Simulation summary

Q: What does r2SCAN give for La<sub>2</sub>Pd<sub>2</sub>Sn in P4/mbm?
A: The energy above hull is 0.0 meV/atom, the cohesive energy is 4.82 eV/atom, the states at Fermi level is 0.52 per eV per atom, the unenhanced Sommerfeld coefficient is 6.10 mJ/(mol K²), the density is 8.17 g/cm³ and the formation energy with spin-orbit coupling is -0.949 eV/atom.

Task: estimate the r2SCAN result for PrOs<sub>2</sub>B<sub>2</sub> in Fddd (remark: 4f levels left out).
Answer: energy above hull 0.0 meV/atom, states at Fermi level 0.36 per eV per atom, unenhanced Sommerfeld coefficient 4.25 mJ/(mol K²), density 11.85 g/cm³ and formation energy with spin-orbit coupling -0.488 eV/atom

Q: What does r2SCAN give for Hf3ZrPt2 in P4mm?
A: The energy above hull is 47 meV/atom, the cohesive energy is 6.82 eV/atom, the states at Fermi level is 0.46 per eV per atom, the unenhanced Sommerfeld coefficient is 6.54 mJ/(mol K²), the density is 14.49 g/cm³ and the formation energy with spin-orbit coupling is -0.787 eV/atom.

Task: estimate the r2SCAN result for Ni<sub>3</sub>Pt<sub>4</sub>Al in I4/mmm.
Answer: energy above hull 6 meV/atom, cohesive energy 5.45 eV/atom, states at Fermi level 0.79 per eV per atom, unenhanced Sommerfeld coefficient 14.88 mJ/(mol K²), density 15.29 g/cm³ and formation energy with spin-orbit coupling -0.401 eV/atom

Task: estimate the r2SCAN result for C14 HoMg<sub>2</sub>.
Answer: energy above hull 0.0 meV/atom, states at Fermi level 0.88 per eV per atom, unenhanced Sommerfeld coefficient 6.24 mJ/(mol K²) and density 4.63 g/cm³

Q: What does r2SCAN give for Sr<sub>2</sub>PdCu<sub>3</sub>Sb<sub>4</sub> in P-4m2?
A: The energy above hull is 36 meV/atom, the cohesive energy is 3.52 eV/atom, the states at Fermi level is 0.37 per eV per atom, the unenhanced Sommerfeld coefficient is 8.6 mJ/(mol K²), the density is 7.02 g/cm³ and the formation energy with spin-orbit coupling is -0.566 eV/atom.

Task: estimate the r2SCAN result for CoNiAs<sub>2</sub> in P-3m1.
Answer: energy above hull 43 meV/atom, cohesive energy 4.00 eV/atom, states at Fermi level 0.57 per eV per atom, unenhanced Sommerfeld coefficient 5.44 mJ/(mol K²) and density 8.06 g/cm³

Q: What does r2SCAN give for CaLa<sub>2</sub>Ga<sub>3</sub> in P4/mmm?
A: The energy above hull is 103 meV/atom, the cohesive energy is 3.64 eV/atom, the states at Fermi level is 0.78 per eV per atom, the unenhanced Sommerfeld coefficient is 10.98 mJ/(mol K²) and the density is 5.61 g/cm³.

Q: What does r2SCAN give for LaNiCuAl<sub>5</sub> in Imm2?
A: The energy above hull is 0.0 meV/atom, the cohesive energy is 4.34 eV/atom, the states at Fermi level is 0.30 per eV per atom, the unenhanced Sommerfeld coefficient is 5.60 mJ/(mol K²) and the density is 4.77 g/cm³.

Task: estimate the r2SCAN result for MgCoGa<sub>2</sub> in P2<sub>1</sub>/c.
Answer: energy above hull 0.0 meV/atom, cohesive energy 3.25 eV/atom, states at Fermi level 0.14 per eV per atom, unenhanced Sommerfeld coefficient 1.28 mJ/(mol K²) and density 6.22 g/cm³

Q: What does r2SCAN give for Ta<sub>2</sub>NbRu<sub>3</sub> in Pmma?
A: The energy above hull is 47 meV/atom, the cohesive energy is 7.22 eV/atom, the states at Fermi level is 0.51 per eV per atom, the unenhanced Sommerfeld coefficient is 7.14 mJ/(mol K²), the density is 13.33 g/cm³ and the formation energy with spin-orbit coupling is -0.349 eV/atom.

Q: What does r2SCAN give for Fe<sub>3</sub>Ni<sub>12</sub>Ru in P4/mmm?
A: The energy above hull is 28 meV/atom, the cohesive energy is 4.83 eV/atom, the states at Fermi level is 0.69 per eV per atom, the unenhanced Sommerfeld coefficient is 26.1 mJ/(mol K²) and the density is 9.13 g/cm³.

Q: What does r2SCAN give for Sr<sub>3</sub>InGaSi<sub>2</sub> in Imm2?
A: The energy above hull is 42 meV/atom, the cohesive energy is 3.39 eV/atom, the states at Fermi level is 0.27 per eV per atom, the unenhanced Sommerfeld coefficient is 4.41 mJ/(mol K²) and the density is 4.19 g/cm³.

Q: What does r2SCAN give for HfCoGe in Pnma?
A: The energy above hull is 0.0 meV/atom, the cohesive energy is 5.62 eV/atom, the states at Fermi level is 0.41 per eV per atom, the unenhanced Sommerfeld coefficient is 2.88 mJ/(mol K²), the density is 11.35 g/cm³ and the formation energy with spin-orbit coupling is -0.631 eV/atom.

Q: What does r2SCAN give for Cr5Te4Se4 in C2/m?
A: The energy above hull is 31 meV/atom, the cohesive energy is 3.42 eV/atom, the states at Fermi level is 0.26 per eV per atom, the unenhanced Sommerfeld coefficient is 8.1 mJ/(mol K²), the density is 6.06 g/cm³ and the formation energy with spin-orbit coupling is -0.602 eV/atom.

Q: What does r2SCAN give for CaSc4Ni5 in P4/mmm?
A: The energy above hull is 58 meV/atom, the cohesive energy is 4.51 eV/atom, the states at Fermi level is 0.58 per eV per atom, the unenhanced Sommerfeld coefficient is 13.8 mJ/(mol K²) and the density is 5.22 g/cm³.

Task: estimate the r2SCAN result for ZrCoAl2 in Pnma.
Answer: energy above hull 40 meV/atom, cohesive energy 4.92 eV/atom, states at Fermi level 0.53 per eV per atom, unenhanced Sommerfeld coefficient 4.96 mJ/(mol K²) and density 5.44 g/cm³

Task: estimate the r2SCAN result for SrCa2Zn2Ga2 in R-3m.
Answer: energy above hull 20 meV/atom, cohesive energy 2.50 eV/atom, states at Fermi level 0.37 per eV per atom, unenhanced Sommerfeld coefficient 6.09 mJ/(mol K²) and density 4.06 g/cm³

Task: estimate the r2SCAN result for Ba<sub>3</sub>MgAu<sub>3</sub> in C2/m.
Answer: energy above hull 18 meV/atom, cohesive energy 3.27 eV/atom, states at Fermi level 0.66 per eV per atom, unenhanced Sommerfeld coefficient 10.85 mJ/(mol K²), density 7.58 g/cm³ and formation energy with spin-orbit coupling -0.684 eV/atom

Task: estimate the r2SCAN result for Ca<sub>3</sub>LaSi<sub>8</sub> in P-4m2.
Answer: energy above hull 10 meV/atom, cohesive energy 4.45 eV/atom, states at Fermi level 0.27 per eV per atom, unenhanced Sommerfeld coefficient 7.8 mJ/(mol K²) and density 3.20 g/cm³

Q: What does r2SCAN give for YMg<sub>3</sub>Sn<sub>6</sub> in P2<sub>1</sub>/m?
A: The energy above hull is 143 meV/atom, the cohesive energy is 3.05 eV/atom, the states at Fermi level is 0.36 per eV per atom, the unenhanced Sommerfeld coefficient is 8.5 mJ/(mol K²), the density is 5.71 g/cm³ and the formation energy with spin-orbit coupling is -0.166 eV/atom.

Task: estimate the r2SCAN result for ErOsB<sub>4</sub> in Pbam (remark: 4f levels left out).
Answer: energy above hull 0.0 meV/atom, states at Fermi level 0.13 per eV per atom, unenhanced Sommerfeld coefficient 1.92 mJ/(mol K²), density 11.05 g/cm³ and formation energy with spin-orbit coupling -0.658 eV/atom

Task: estimate the r2SCAN result for Y<sub>6</sub>Mg<sub>23</sub>Ge in Fm-3m.
Answer: energy above hull 0.0 meV/atom, cohesive energy 2.43 eV/atom, states at Fermi level 0.53 per eV per atom, unenhanced Sommerfeld coefficient 37.2 mJ/(mol K²) and density 2.64 g/cm³

Task: estimate the r2SCAN result for La<sub>3</sub>Ni<sub>2</sub>Cu<sub>2</sub>Ge<sub>2</sub>Si<sub>2</sub> in Immm.
Answer: energy above hull 59 meV/atom, cohesive energy 4.88 eV/atom, states at Fermi level 0.53 per eV per atom, unenhanced Sommerfeld coefficient 13.8 mJ/(mol K²) and density 6.73 g/cm³